Within PBEsol, CsAcTeSe (R3m, #160) (uniaxially strained by -0.5% along [11-20]) is found to have a lowest zone-center optical phonon frequency (negative if imaginary) of 46.91 cm-1, a ⟨ε∞⟩ of 5.553 and a long-wavelength index of refraction (isotropic average) of 2.357.
CaPdF6 (Fm-3m) (+1% biaxial strain in the (111) plane) was studied in r2SCAN, where its lowest zone-center optical phonon frequency (negative if imaginary) equals -49.37 cm-1, its ⟨ε∞⟩ equals 2.247, its long-wavelength index of refraction (isotropic average) equals 1.499 and its Δn (ne − no) equals -0.005.
Within HSE06+D3(BJ), Al4SeS3 (Cm) is found to have a lowest zone-center optical phonon frequency (negative if imaginary) of 72.10 cm-1.
SrO3 (Aea2, #41) (at 10 GPa) was studied in r2SCAN, where its lowest zone-center optical phonon frequency (negative if imaginary) equals 47.37 cm-1, its ⟨ε∞⟩ equals 3.029 and its long-wavelength index of refraction (isotropic average) equals 1.740.
Within PET-OMat-S (machine-learned potential), Cd4MgSe4Te (Imm2, #44) is found to have a lowest zone-center optical phonon frequency (negative if imaginary) of 31.38 cm-1.
ZrSi2CGe2 (Imm2, #44) (biaxially strained by +1.5% in the (100) plane) was studied in r2SCAN, where its lowest zone-center optical phonon frequency (negative if imaginary) equals 58.13 cm-1.
Li2SrI4 (C2/m, #12) (using the Li2CaI4 cell parameters) was studied in PBEsol, where its lowest zone-center optical phonon frequency (negative if imaginary) equals 20.66 cm-1.
Within r2SCAN, ZnInAl (P4/nmm, #129) is found to have a lowest zone-center optical phonon frequency (negative if imaginary) of 58.52 cm-1.
Within HSE06, HfRhPdZn (I-4m2, #119) is found to have a lowest zone-center optical phonon frequency (negative if imaginary) of 128.5 cm-1.
Within r2SCAN, B19 TiAu martensite (-3% biaxial strain in (100), no Poisson relaxation) is found to have a lowest zone-center optical phonon frequency (negative if imaginary) of 78.85 cm-1.
PtAg5 (Cmmm, #65) was studied in PET-OMat-S (machine-learned potential), where its lowest zone-center optical phonon frequency (negative if imaginary) equals 88.66 cm-1.
Within r2SCAN, Sr2PbSnO6 (P21/c, #14) is found to have a lowest zone-center optical phonon frequency (negative if imaginary) of 83.18 cm-1.
Within MACE-MPA-0+D3(BJ) (machine-learned potential), AuAlS2 (P42/m, #84) is found to have a lowest zone-center optical phonon frequency (negative if imaginary) of 48.54 cm-1.
NaLiAg2HfS4 (P-42m, #111) (biaxially strained by -1% in the (001) plane) was studied in r2SCAN, where its lowest zone-center optical phonon frequency (negative if imaginary) equals 36.25 cm-1, its ⟨ε∞⟩ equals 4.136, its long-wavelength index of refraction (isotropic average) equals 2.034 and its Δn (ne − no) equals -0.173.
Cd2SeTe (Pmn21, #31) was studied in r2SCAN, where its lowest zone-center optical phonon frequency (negative if imaginary) equals 33.28 cm-1, its directionally averaged lattice thermal conductivity κL at 300 K equals 4.521 W/mK and its lattice thermal conductivity (κxx + κyy + κzz)/3 at 300 K with one isotope per element equals 4.566 W/mK.
Within HSE06+D3, GaBrCl2 (P1, #1) (using the InBrCl2 cell parameters) is found to have a lowest zone-center optical phonon frequency (negative if imaginary) of 52.97 cm-1.
MgGe4O9 (C2, #5) was studied in MACE-MPA-0 (machine-learned potential), where its lowest zone-center optical phonon frequency (negative if imaginary) equals -96.27 cm-1.
Within EAM (force field), Pd4Cu5 (Immm, #71) is found to have a lowest zone-center optical phonon frequency (negative if imaginary) of 42.55 cm-1.
Within SevenNet-l3i5 (machine-learned potential), La4Rh4AlIn (C2/m, #12) is found to have a lowest zone-center optical phonon frequency (negative if imaginary) of 40.50 cm-1.
Li3YSc2S3Te3 (P31m, #157) was studied in HSE06, where its lowest zone-center optical phonon frequency (negative if imaginary) equals 66.70 cm-1.
Within HSE06, Mo2CrMn3 (R-3m) is found to have a lowest zone-center optical phonon frequency (negative if imaginary) of 90.52 cm-1.
Within PET-MAD-S 1.6 (machine-learned potential), HfGe (Pnma, #62) is found to have a lowest zone-center optical phonon frequency (negative if imaginary) of 75.75 cm-1.
ReFeNi (P3m1, #156) was studied in HSE06 (remark: not the ground state; doubtful), where its lowest zone-center optical phonon frequency (negative if imaginary) equals -123.5 cm-1.
Within r2SCAN+D3(BJ), W3MoS3Se5 (P3m1, #156) (+2% biaxial strain in (0001), no Poisson relaxation) is found to have a lowest zone-center optical phonon frequency (negative if imaginary) of 15.28 cm-1.
Within r2SCAN, InB3N4 (P-43m) (at 3 GPa) is found to have a lowest zone-center optical phonon frequency (negative if imaginary) of 277.9 cm-1, a directionally averaged lattice thermal conductivity κL at 300 K of 12.17 W/mK and a lattice thermal conductivity (κxx + κyy + κzz)/3 at 300 K with one isotope per element of 12.26 W/mK.
Within r2SCAN, TaTiNb4Si4 (P4/m, #83) (biaxially strained by +0.5% in the (001) plane) is found to have a lowest zone-center optical phonon frequency (negative if imaginary) of 107.0 cm-1.
Within PBEsol, Pb2AlTaO6 (P4/mmm, #123) is found to have a lowest zone-center optical phonon frequency (negative if imaginary) of 21.08 cm-1, a ⟨ε∞⟩ of 6.737 and a long-wavelength index of refraction (isotropic average) of 2.595.
TiGaTa2C4 (P2/m, #10) was studied in PET-MAD-S 1.6 (machine-learned potential), where its lowest zone-center optical phonon frequency (negative if imaginary) equals 94.15 cm-1.
In3Al3P5Bi (Cm) was studied in PBEsol, where its lowest zone-center optical phonon frequency (negative if imaginary) equals 30.52 cm-1.
Within r2SCAN, BaSrO4 (Cmmm, #65) (biaxially strained by +1% in the (100) plane) is found to have a lowest zone-center optical phonon frequency (negative if imaginary) of -93.15 cm-1, a ⟨ε∞⟩ of 3.215 and a long-wavelength index of refraction (isotropic average) of 1.793.
SrAl2ZrO6 (R32, #155) was studied in PBEsol, where its lowest zone-center optical phonon frequency (negative if imaginary) equals -220.0 cm-1.
Hg3Be3Se4Te2 (P3m1) was studied in PBEsol, where its lowest zone-center optical phonon frequency (negative if imaginary) equals 18.74 cm-1.